Crystal  Symmetry  Theory  Remark  Result
β-calcium digermanide  -  rev-vdW-DF2  -  unit cell volume (hexagonal axes, Z = 6) 421.2 Å³; volume per atom 23.40 Å³
NiAgIn  F-43m, #216  optB88-vdW  -  unit cell volume 223.2 Å³; number of formula units Z 4; volume per atom 18.60 Å³
LaNiAl4  Pmma, #51  r2SCAN  -  cell volume 219.1 Å³; number of formula units Z 2
Zr5Pb3O  P6_3/mcm, #193  r2SCAN  -  volume of the unit cell (18 atoms) 369.2 Å³
SrCaMg4In2Sn2  Amm2  BEEF-vdW  -  volume of the unit cell 565.4 Å³; number of formula units Z 2; volume per atom 28.27 Å³
TaB6  P3m1  r2SCAN  -  unit cell volume (70 atoms) 604.8 Å³; volume per atom 8.640 Å³
CuRh2Te4  Fd-3m  r2SCAN  -  cell volume V (Z = 8) 1341 Å³; volume per atom 23.94 Å³
NaSnSb  R3m, #160  LDA  -  unit cell volume (hexagonal axes, 9 atoms) 269.1 Å³; volume per atom 29.90 Å³
Nb2MoAl  P4/mmm, #123  PET-MAD-S 1.6 (machine-learned potential)  -  unit-cell volume (4 atoms) 67.21 Å³
Sc6Pb5  Ibam  r2SCAN  -  unit-cell volume 1081 Å³; number of atoms in the cell 44
β-BiI  C2/m  revPBE+D3  -  unit cell volume (16 atoms) 663.8 Å³; volume per atom 41.49 Å³
Ti4CO  I41md  SevenNet-0 (machine-learned potential)  -  unit cell volume (24 atoms) 305.2 Å³
zirconium diselenide (ZrSe2)  I-42d, #122  MACE-MPA-0 (machine-learned potential)  -  conventional cell volume 441.0 Å³; number of formula units Z 4
Pb2AlNbO6  I4/m, #87  SevenNet-l3i5 (machine-learned potential)  -  cell volume V 250.3 Å³; number of formula units Z 2
gold (Au)  -  r2SCAN  -  cell volume V (4 atoms) 71.20 Å³
Ag2HgCl4  I-4, #82  r2SCAN+rVV10  -  cell volume 335.0 Å³; number of atoms in the cell 14
LaMn2PN  Cmcm, #63  r2SCAN  -  cell volume V 311.2 Å³; number of formula units Z 4; volume per atom 15.56 Å³
LaCu4Ga  Cmmm, #65  r2SCAN  -  unit cell volume 193.3 Å³; number of atoms in the cell 12; volume per atom 16.11 Å³
Hf2ZnB2  P-6m2, #187  r2SCAN  -  volume of the conventional unit cell (Z = 1) 68.90 Å³
TaNbCSe2  C2/m  BEEF-vdW  -  volume of the unit cell (Z = 4) 370.8 Å³
manganese silicon nitride (MnSiN2)  Pmc2_1, #26  r2SCAN  -  unit cell volume (8 atoms) 84.56 Å³
ordered Mg0.6Zn0.4Se0.4Te0.6  R3m, #160  PET-OMat-S (machine-learned potential)  -  unit cell volume (hexagonal axes) 890.9 Å³; number of atoms in the cell 30
SrNb8O14  Pbam, #55  r2SCAN  -  conventional cell volume (Z = 2) 566.3 Å³
InGaAl2Sb4  I-4, #82  HSE06  -  volume of the unit cell 488.9 Å³; number of formula units Z 2
Zr4N3  Cmmm  optB88-vdW  -  cell volume 194.5 Å³; number of atoms in the cell 14; volume per atom 13.89 Å³
ordered InP0.75Sb0.25  I-42m, #121  r2SCAN  -  volume of the unit cell (16 atoms) 446.0 Å³
B3C6PN2  P1, #1  r2SCAN  -  unit-cell volume (12 atoms) 79.95 Å³; volume per atom 6.662 Å³
silicon carbide (SiC)  P-6m2, #187  PBE+D3(BJ)  -  unit cell volume 17.69 Å³; number of atoms in the cell 2; volume per atom 8.844 Å³
CrFe2Ru  I-4m2, #119  PBEsol  doubtful  unit cell volume (Z = 2) 91.25 Å³
Ba2Sn  Pnma, #62  RPBE  -  unit cell volume (12 atoms) 554.6 Å³
In2AlBN4  I-4, #82  PET-OMat-S (machine-learned potential)  -  conventional cell volume (Z = 2) 182.7 Å³; volume per atom 11.42 Å³
Ti5MoAu2  P-4m2, #115  r2SCAN+rVV10  -  cell volume V 128.7 Å³; number of formula units Z 1